First-principles data

The (10-10) facet of KAsF6 (space group R-3m) (F (out of 3 F) termination above 2 F (out of 3 F) and KAs, from the bulk band edges) was studied in HSE, where its conduction band minimum below the vacuum level equals 3.3 eV.
Within HSEsol, the (110) facet of ordered Si0.5Ge0.5 (space group Fmmm) (H-terminated 12.7 Å slab) is found to have a conduction band minimum below the vacuum level of 3.6 eV.
The (10-11) facet of AlGeTe3 (space group P-31m) (Te termination above Ge, from the bulk band edges) was studied in r²SCAN+rVV10, where its conduction band minimum below the vacuum level equals 4.3 eV.
Within HSE, the (010) surface of CsTmSiS4 (space group P212121) (ending in half a plane of S over S, from the bulk band edges) (remark: 4f levels left out) is found to have a conduction band minimum below the vacuum level of 2.6 eV.
Within r²SCAN, the (001) facet of Na3AlH6 (space group P21/c) (H termination above 2 Na, from the bulk band edges) is found to have a conduction band minimum below the vacuum level of 1.1 eV.
Within r²SCAN, the (010) surface of CaH2F4 (space group Fddd) (10.1 Å film) is found to have a conduction band minimum below the vacuum level of 1.1 eV.
Within HSE, the (001) facet of BiTiNbO6 (space group P1) (a half layer of Bi termination above O and O, from the bulk band edges) is found to have a conduction band minimum below the vacuum level of 2.5 eV.
Within GGA-PBEsol, the (001) surface of CaBi2O4 (space group C2/m) (12.2 Å film) is found to have a conduction band minimum below the vacuum level of 3.6 eV.
Within HSE, the (100) surface of LiVO(PO4) (space group Pnma) (ending in O over O, 2 Li and O, from the bulk band edges) is found to have a conduction band minimum below the vacuum level of 4.1 eV.
Within HSE, the (10-1) surface of La2SiO5 (space group C2/c) (ending in half a plane of O over O, from the bulk band edges) is found to have a conduction band minimum below the vacuum level of 0.6 eV.
The (11-1) surface of C4H8Cl2NpO3 (space group C2/c) (ending in Cl (out of HCl) over H, H (out of HCl) and H, from the bulk band edges) was studied in HSE, where its conduction band minimum below the vacuum level equals 5.5 eV.
Within r²SCAN, the (100) facet of Ba2V2Te2O11 (space group P21/m) (2 O termination above 2 Ba, from the bulk band edges) is found to have a conduction band minimum below the vacuum level of 2.3 eV.